Simulation summary

Mg3La3Pt2Zn (P-62m) was studied in PET-OMat-S (machine-learned potential), where its second-order elastic constant C44 equals 29.46 GPa, its Voigt-Reuss-Hill Poisson ratio ν_VRH equals 0.320, its polycrystalline longitudinal elastic wave velocity v_l equals 3.502 km s⁻¹, its isotropic aggregate V_S equals 1.800 km s⁻¹ and its elastic Debye temperature θ_D equals 207.3 K.
Within r2SCAN meta-GGA, Al2BiSb (I-42d) (remark: signs depend on the cell's orientation) is found to have a second harmonic generation (SHG) coefficient d14 of -105 pm/V.
AsOCl (P21/c) was studied in r2SCAN+rVV10, where its nearest-neighbour As–O distance equals 1.78 Å and its nearest-neighbour As–Cl distance equals 2.25 Å.
Within r2SCAN meta-GGA, AlH3 (R-3c) (at 300 K) is found to have an intragrain lattice thermal conductivity along a for a grain size of 100 nm of 42 W/(m K), an intragranular κ_lat along the b axis (grain size 100 nm) of 42 W/(m K) and a grain-interior phonon thermal conductivity parallel to c at 100 nm grain size of 58 W/(m K).